Simulation summary

* Ag5Cr2F12 (C2/m): r²SCAN+U Weiss temperature θW 21 K
* C20H20MnN6O10 (P-1): r²SCAN+rVV10 Weiss temperature θW 0.29 K
* Sc3Fe4P4 (Immm): r²SCAN (remark: With all its spins parallel, the crystal lies 28 meV per spin above this order in r2SCAN, which is far more than in the model. So its spins don't follow the model, and none of these values can be relied on) Weiss temperature θW 839 K
* LiAgTcCl6 (P-31c): r²SCAN Weiss temperature θW -37 K